Computed values

At the HSE level, TaCa2Na3O6 (space group Fddd) shows a computed least direct gap of 5.98 eV, a computed band gap with spin-orbit coupling of 5.92 eV and a computed least direct gap with spin-orbit coupling of 5.93 eV. At the HSE level, K2N2SO5 (space group Pnma) shows a computed least direct gap of 4.60 eV and a computed band gap with spin-orbit coupling of 4.60 eV. At the HSE level, PbOHI (space group Pnma) shows a computed least direct gap of 3.77 eV, a computed band gap with spin-orbit coupling of 3.07 eV and a computed least direct gap with spin-orbit coupling of 3.19 eV. At the r2SCAN+rVV10 level, C20H16N6O8S2 (space group P-1) shows a computed least direct gap of 1.47 eV. According to HSE, BAsO3 (space group P2_1/c) has a computed least direct gap of 5.62 eV and a computed band gap with spin-orbit coupling of 5.57 eV. According to HSE, CsRbNa2Cl4 (space group P2/m) has a computed least direct gap of 6.07 eV and a computed band gap with spin-orbit coupling of 6.05 eV. According to HSE, TaHoO3 (space group Ima2) (remark: 4f levels left out) has a computed least direct gap of 2.51 eV. At the HSE level, Bi2Ca9Te6 (space group P2_1/c) shows a computed least direct gap of 1.62 eV.